DFT results

[DFT-LDA] O6SnSr2Ti in I4/m (remark: doubtful: the cell and its end members may not have kept one structure): SrTiO3–SrSnO3 mixing energy (I4/mcm endmembers as reference) = 4.600 meV/atom